DFT results

S1 Se2 [C2, No. 5], N at the S position; r2SCAN+rVV10 with HSE06 band edges; zero phonon line (electron capture at charge 0): 1.22 eV; relaxation energy (electron capture at charge 0): 0.41 eV; mean phonon energy (electron capture at charge 0): 34 meV; classical barrier to nonradiative capture (electron capture at charge 0): 0.41 eV; emission peak if radiative (electron capture at charge 0): 0.82 eV; emission width at 300 K (electron capture at charge 0): 0.36 eV
Ga2 In1 Te3 [C2/m, No. 12], interstitial H; r2SCAN+rVV10 with HSE06 band edges; zero phonon line (electron capture at charge 0): 1.17 eV; relaxation energy (electron capture at charge 0): 0.48 eV; mean phonon energy (electron capture at charge 0): 70 meV; classical barrier to nonradiative capture (electron capture at charge 0): 0.26 eV; emission peak if radiative (electron capture at charge 0): 0.70 eV; emission width at 300 K (electron capture at charge 0): 0.46 eV
B1 BaS, Na at the Ba position; r2SCAN+rVV10 with HSE06 band edges; zero phonon line (electron capture at charge 0): 2.56 eV; relaxation energy (electron capture at charge 0): 0.50 eV; mean phonon energy (electron capture at charge 0): 20 meV; lower bound on the Huang Rhys factor (electron capture at charge 0): 25.1; classical barrier to nonradiative capture (electron capture at charge 0): 2.11 eV; emission peak if radiative (electron capture at charge 0): 2.06 eV
Ba2TiSi2O8 [P4bm], Al on Si's site; r2SCAN with HSE06 band edges; zero phonon line (electron capture at charge 0): 4.61 eV; relaxation energy (electron capture at charge 0): 1.73 eV; mean phonon energy (electron capture at charge 0): 49 meV; classical barrier to nonradiative capture (electron capture at charge 0): 1.20 eV; emission peak if radiative (electron capture at charge 0): 2.88 eV; emission width at 300 K (electron capture at charge 0): 0.80 eV
Al1 Ga1 O3 [R32, No. 155], interstitial O; DFT-HSE06; zero phonon line (electron capture at charge +1): 4.69 eV; relaxation energy (electron capture at charge +1): 1.71 eV; emission peak if radiative (electron capture at charge +1): 2.99 eV; emission width at 300 K (electron capture at charge +1): 0.91 eV
Li7 O6 Ta1 [R3, No. 146], F at the O position, site 9b at 0.05 0.68 0.09; r2SCAN with HSE06 band edges; zero phonon line (hole capture at charge 0): 5.22 eV; mean phonon energy (hole capture at charge 0): 85 meV; emission peak if radiative (hole capture at charge 0): 3.98 eV
Al7 B1 N8 [Cm, No. 8], Na at the B position; r2SCAN with HSE06 band edges (remark: further charges may be stable); zero phonon line (electron capture at charge -1): 3.37 eV; relaxation energy (electron capture at charge -1): 0.70 eV; mean phonon energy (electron capture at charge -1): 84 meV; lower bound on the Huang Rhys factor (electron capture at charge -1): 8.4; classical barrier to nonradiative capture (electron capture at charge -1): 2.54 eV; emission peak if radiative (electron capture at charge -1): 2.67 eV
C$_{32}$H$_{28}$F$_{6}$N$_{8}$O$_{4}$Zn [P-1, No. 2], F vacancy, site 2i at 0.5 1.0 0.66; r2SCAN+rVV10 with HSE06 band edges; zero phonon line (hole capture at charge -1): 3.76 eV; relaxation energy (hole capture at charge -1): 1.04 eV; mean phonon energy (hole capture at charge -1): 123 meV; classical barrier to nonradiative capture (hole capture at charge -1): 1.79 eV; emission peak if radiative (hole capture at charge -1): 2.73 eV; emission width at 300 K (hole capture at charge -1): 0.85 eV
alpha-Si3N4 [P31c], Ga on Si's site, site 6c at 0.09 0.83 0.29; DFT-HSE06 (remark: further charges may be stable); zero phonon line (electron capture at charge 0): 5.35 eV; relaxation energy (electron capture at charge 0): 0.82 eV; mean phonon energy (electron capture at charge 0): 87 meV; lower bound on the Huang Rhys factor (electron capture at charge 0): 9.5; classical barrier to nonradiative capture (electron capture at charge 0): 6.22 eV; emission peak if radiative (electron capture at charge 0): 4.52 eV
Ca1 Mg1 Se2 [R-3m, No. 166], Al at the Mg position; r2SCAN with HSE06 band edges; zero phonon line (hole capture at charge 0): 2.53 eV; relaxation energy (hole capture at charge 0): 0.48 eV; mean phonon energy (hole capture at charge 0): 22 meV; lower bound on the Huang Rhys factor (hole capture at charge 0): 21.7; classical barrier to nonradiative capture (hole capture at charge 0): 2.17 eV; emission peak if radiative (hole capture at charge 0): 2.05 eV
2-MnP$_{4}$ [P-1, No. 2], N at the P position, site 2i at 0.4 0.3 0.96; r2SCAN with HSE06 band edges; zero phonon line (hole capture at charge -1): 1.21 eV; relaxation energy (hole capture at charge -1): 0.40 eV; mean phonon energy (hole capture at charge -1): 24 meV; lower bound on the Huang Rhys factor (hole capture at charge -1): 17.2; classical barrier to nonradiative capture (hole capture at charge -1): 0.40 eV; emission peak if radiative (hole capture at charge -1): 0.80 eV
S2 Sn1 [R-3m, No. 166], S vacancy, site 6c at 0 0 0.14; r2SCAN+rVV10 with HSE06 band edges (remark: further charges may be stable); zero phonon line (hole capture at charge +1): 1.31 eV; relaxation energy (hole capture at charge +1): 0.58 eV; mean phonon energy (hole capture at charge +1): 20 meV; lower bound on the Huang Rhys factor (hole capture at charge +1): 28.4; classical barrier to nonradiative capture (hole capture at charge +1): 0.23 eV; emission peak if radiative (hole capture at charge +1): 0.73 eV
cubic perovskite SrSiO$_{3}$, P at the Si position; r2SCAN with HSE06 band edges; zero phonon line (hole capture at charge -1): 3.61 eV; relaxation energy (hole capture at charge -1): 1.47 eV; mean phonon energy (hole capture at charge -1): 91 meV; lower bound on the Huang Rhys factor (hole capture at charge -1): 16.1; classical barrier to nonradiative capture (hole capture at charge -1): 0.77 eV; emission peak if radiative (hole capture at charge -1): 2.14 eV
tetragonal perovskite BaTiO$_{3}$, O vacancy, site 1b at 0.5 0.5 0.04; DFT-HSE06 (remark: further charges may be stable; By its imaginary polar vibration the perfect crystal would distort at 0 K, and these numbers are for the undistorted form); zero phonon line (hole capture at charge +1): 3.07 eV; relaxation energy (hole capture at charge +1): 0.83 eV; mean phonon energy (hole capture at charge +1): 80 meV; lower bound on the Huang Rhys factor (hole capture at charge +1): 10.4; classical barrier to nonradiative capture (hole capture at charge +1): 1.51 eV; emission peak if radiative (hole capture at charge +1): 2.24 eV
ZnSnF6 [R-3], interstitial F; r2SCAN with HSE06 band edges; zero phonon line (electron capture at charge 0): 3.97 eV; relaxation energy (electron capture at charge 0): 2.62 eV; mean phonon energy (electron capture at charge 0): 51 meV; classical barrier to nonradiative capture (electron capture at charge 0): 0.17 eV; emission peak if radiative (electron capture at charge 0): 1.35 eV; emission width at 300 K (electron capture at charge 0): 0.99 eV
ordered CdSe$_{0.75}$S$_{0.25}$ [Pmn2$_{1}$, No. 31], Fe at the Cd position, site 2a at 0 0.83 0.48; r2SCAN+rVV10 with HSE06 band edges; zero phonon line (hole capture at charge 0): 0.91 eV; relaxation energy (hole capture at charge 0): 0.22 eV; mean phonon energy (hole capture at charge 0): 26 meV; lower bound on the Huang Rhys factor (hole capture at charge 0): 8.3; classical barrier to nonradiative capture (hole capture at charge 0): 0.55 eV; emission peak if radiative (hole capture at charge 0): 0.69 eV